r2SCAN+U run on Pb2V3O9 (space group Cc) finished: effective hole mass parallel to b = 19 m_e, hole band mass in a direction inclined at 14° to [100] = 20 m_e, hole mass 14° off the ab-plane normal = 28 m_e
r2SCAN+U run on tetragonal Ca₈ZnCo₃Si₈O₂₈ (space group P4̄) finished: in-plane (ab) hole effective mass = 17 m_e